DFT results

compound  space group  case  method  remark  result
AlInCaS₄  Cmcm  -  r²SCAN  -  electron effective mass 0.30 m_0
Ti₃SbTe₃  P6₃/m  -  r2SCAN+rVV10  -  net spin magnetic moment including spin–orbit interaction 0.97 μB per formula unit
YCuPb  P63mc  electrons  r2SCAN with spin–orbit coupling  The undoped crystal's own electrons and holes change the coefficient by 10 μV/K or more up to 10²¹ per cm³ at 300 K, up to 10²¹ at 600 K and up to 10²¹ at 900 K, and the second set's often at heavier doping and lower temperature too. Those values hang on the overlap, and on giving electrons and holes the same relaxation time. r2SCAN can close a real gap. HSE06 gives these bands no gap  S (300 K, doping 1e+18 cm⁻³) -17 μV/K; S (300 K, doping 1e+19 cm⁻³) -17 μV/K; S (300 K, doping 1e+20 cm⁻³) -17 μV/K; S (300 K, doping 1e+21 cm⁻³) -16 μV/K
Hg₃Er  P6₃/mmc  -  r²SCAN  -  Er-5d N(E_F) per eV per Er atom 0.98; Hg-5d N(E_F) per eV per Hg atom 0.020
AgAsS  Pnma  (100) surface, ending in Ag over S, from the bulk band edges  HSE  -  VBM depth below vacuum 5.00 eV
Au5Zn2Ga2  C2/m  -  r²SCAN  -  elastic modulus c11 173 GPa; elastic modulus c12 72.1 GPa; elastic modulus c13 101 GPa; elastic modulus c22 87.0 GPa; elastic modulus c23 91.4 GPa; elastic modulus c33 158 GPa
MgDyRbTe₃  Cmcm  -  r2SCAN+rVV10  -  electron effective mass 0.49 m_0
Ga₅N₃PAs  Imm2  -  r²SCAN  -  wavenumber of the lowest-lying optical phonon at the Brillouin zone centre (negative if imaginary) 69.39 cm-1
PtPd₆Ca₂SrB₂  R-3m  -  r²SCAN  -  width of the hyperbolic region 0.00 eV; average interband ε₂ between 800 and 2500 nm 42
Rh₆La₂B  Fm-3m  -  r²SCAN  -  wavelength of the reflectance dip 430 nm; reflectance at the dip 33 %
calcite-type InBO3  R-3c  Be on B's site  r2SCAN with HSE06 band edges  further charges may be stable  photoluminescence linewidth at 300 K for recombination of a conduction-band electron with the defect in charge state 0 0.70 eV
ordered Mg₀.₇₅Hg₀.₂₅S  P-43m  Hg_Mg  r2SCAN with HSE06 band edges  -  (+2/0) defect level above the top of the valence band 0.39 eV; (+2/0) defect level below the bottom of the conduction band 2.58 eV
Pm-3m NbO(100) on Cmcm HfGe2(010)  -  -  r2SCAN+rVV10  -  W_sep 3.48 J/m2; minimum distance across the interface d_min 2.66 angstrom; ΔΦ (film relative to the substrate) -1.93 eV
W₂V₃  I4/mmm  -  HSE  -  wavenumber of the lowest-lying optical phonon at the Brillouin zone centre (negative if imaginary) 68.11 cm-1
Ba₆Al₄B₁₄O₃₃  P-1  -  r2SCANh  -  ΔE_f -2.99 eV per atom
NbZr₄Te₄  I4/m  -  r²SCAN  -  elastic modulus c16 -7.5 GPa